DFT results

r²SCAN predicts that Rh4PtGa [Cmmm] has a convex hull distance ΔE_hull of 41 meV atom⁻¹, a cohesive energy Ec of 5.28 eV/atom, an electronic DOS g(EF) of 1.05 per eV per atom, a band-structure Sommerfeld coefficient γ_band of 14.82 mJ/(mol K²), a crystal density of 13.35 g/cc and a DFT+SOC formation energy of -0.229 eV/atom.

r²SCAN+rVV10 predicts that wurtzite gallium antimonide (GaSb) [P63mc, #186] has a CV at 50 K of 18.2 J/(mol K), a CV at 100 K of 33.8 J/(mol K), a CV at 200 K of 44.6 J/(mol K), a CV at 298 K of 47.4 J/(mol K), a CV at 600 K of 49.2 J/(mol K) and a CV at 1000 K of 49.6 J/(mol K). Experimentally, GaSb (F-43m) has a heat capacity of 48.5 J/(mol K) (298.15 K).

r²SCAN predicts that NiAl3 with copper occupying 4 out of 8 nickel sites and bismuth occupying 2 out of 24 aluminum sites (remark: it fails the test of stability) has a volume change relative to the constituent elements of -2.12 %, a ΔHf of -0.155 eV/atom and a signed distance to the convex hull of competing phases (negative if stable) of 0.11 eV/atom.

r²SCAN gives SrCuP [P-6m2, #187] a softest optical mode frequency at q = 0 (negative if unstable) of 132.4 cm⁻¹, an αV/3 (300 K) of 13.40 ×10⁻⁶ K⁻¹, an in-plane (⊥ c) coefficient of linear thermal expansion at room temperature of 12.67 ×10⁻⁶ K⁻¹, a linear thermal expansion coefficient parallel to the c axis at room temperature of 14.85 ×10⁻⁶ K⁻¹, a Grüneisen constant γ at room temperature of 1.526 and a constant-pressure heat capacity at room temperature of 71.88 J/(mol K).

r²SCAN gives La6AsO12 [R-3] a convex hull distance ΔE_hull of 119 meV atom⁻¹, a cohesive energy Ec of 6.34 eV/atom, an electronic DOS g(EF) of 0.48 per eV per atom, a band-structure Sommerfeld coefficient γ_band of 21.5 mJ/(mol K²) and a crystal density of 6.09 g/cc.

r²SCAN+rVV10 gives Ca3PdBi3 [C2/m, #12] a convex hull distance ΔE_hull of 63 meV atom⁻¹, a cohesive energy Ec of 3.50 eV/atom, an electronic DOS g(EF) of 0.37 per eV per atom, a band-structure Sommerfeld coefficient γ_band of 6.09 mJ/(mol K²), a crystal density of 7.11 g/cc and a DFT+SOC formation energy of -0.810 eV/atom.

r²SCAN predicts that PrCuS2 [P21/c, #14] has a CV at 50 K of 30.0 J/(mol K), a CV at 100 K of 61.2 J/(mol K), a CV at 200 K of 86.0 J/(mol K), a CV at 298 K of 93.2 J/(mol K), a CV at 600 K of 98.0 J/(mol K) and a CV at 1000 K of 99.2 J/(mol K).

a learned potential, harmonic, at constant volume, on a structure that the potential relaxed and DFT didn't predicts that Ca4Bi2O [I4/mmm] (element: O) has a harmonic vibrational heat capacity at T = 298 K using a machine-learning force field (MLFF) of 163.1 J/(mol K).